First-principles data

Compound & Symmetry & Functional & Remark & Result \\
\hline
Sr2HgAsSb & Cmc21 & MACE-MPA-0 (machine-learned potential) & - & unit cell volume (Z = 4) 627.5 Å³ \\
SrHg2As2 & R-3m & optB88-vdW & - & unit-cell volume (hexagonal axes, Z = 3) 425.4 Å³; volume per atom 28.36 Å³ \\
Ba$_2$GeO$_6$Si & Fm-3m, cubic & MS0 & - & unit cell volume 462.0 Å³; number of formula units Z 4; volume per atom 11.55 Å³ \\
AgInSb & Ima2, orthorhombic & HSE & - & cell volume V 284.3 Å³; number of atoms in the cell 12 \\
MgRh$_2$Ta & Fm-3m, cubic & GGA-PBEsol & - & cell volume 240.7 Å³; number of atoms in the cell 16; volume per atom 15.04 Å³ \\
CuRbTe & P6$_3$/mmc, hexagonal & r²SCAN+rVV10 & - & unit-cell volume 181.2 Å³; number of formula units Z 2 \\
GeOs$_2$PY & I4mm, tetragonal & r²SCAN & - & volume of the conventional unit cell 167.3 Å³; number of atoms in the cell 10 \\
AsNV$_3$ & Cmcm, orthorhombic & r²SCAN & - & conventional cell volume 242.6 Å³; number of atoms in the cell 20 \\
sudburyite (PdSb) & P6$_3$/mmc, hexagonal & revTPSS & - & volume of the unit cell 80.41 Å³; number of formula units Z 2; volume per atom 20.10 Å³ \\
Zr6Os7Si5 & Pmm2 & GGA-PBE & - & unit-cell volume 295.7 Å³; number of formula units Z 1; volume per atom 16.43 Å³ \\
Al$_2$MgO$_6$Ti & R-3, rhombohedral & GGA-PBEsol & - & unit cell volume (hexagonal axes, Z = 3) 308.4 Å³ \\
Hg$_2$SSe & P6$_3$mc, hexagonal & r²SCAN & - & unit-cell volume 224.4 Å³; number of formula units Z 2 \\
Co3IrAl2Ga2 & Pmmm & HSE & doubtful & unit cell volume 100.4 Å³; number of formula units Z 1; volume per atom 12.55 Å³ \\
In$_6$O$_8$TaV & Pmm2, orthorhombic & r²SCAN & - & unit cell volume 308.0 Å³; number of formula units Z 1 \\
face-centered cubic Pd & - & GFN1-xTB (tight binding) & - & volume of the conventional unit cell 63.21 Å³; number of atoms in the cell 4 \\
MoN$_6$W$_2$ & Cmcm, orthorhombic & r²SCAN & - & unit cell volume (Z = 4) 341.6 Å³ \\